First-principles data

compound & space group & functional & B0 [GPa] \\
\hline
monoclinic CuAg3La2 & Cm & PET-OMat-S (machine-learned potential) & 58 \\
hexagonal Ag2Pt3Sr & P6/mmm & DFT (r2SCAN) & 132 \\